DFT results

Q: What does QSGW with the vertex give for rock-salt SrO [Fm-3m]?
A: The bandgap E_g (QSGW + vertex) is 6.54 eV and the minimum direct band gap from QSGW with vertex corrections is 6.62 eV.
In the lab, it shows a band gap of 5.8 eV and a smallest direct gap of 5.79 eV (NaCl structure, 2 K, at X).

Q: What does QSGW with the vertex give for orthorhombic NaBaSn [#44]?
A: The bandgap E_g (QSGW + vertex) is 0.15 eV and the minimum direct band gap from QSGW with vertex corrections is 0.35 eV.

Q: What does QSGW with the vertex give for orthorhombic Si2Se3S [#24]?
A: The bandgap E_g (QSGW + vertex) is 3.03 eV and the minimum direct band gap from QSGW with vertex corrections is 3.40 eV.